First-principles data

Compound, Space group, System, Theory, CIELAB a*, b*, Metric chroma (C*), Solar absorptance of a flat surface [%], Visible light transmittance of a film 10 nm thick [%], Spectral width of the hyperbolic region [eV]
K4HgC16, "P-3m1, trigonal", "wavelength: 633, thickness: 10", GGA-PBEsol, 20, 55, 59, 50, 91, 0.40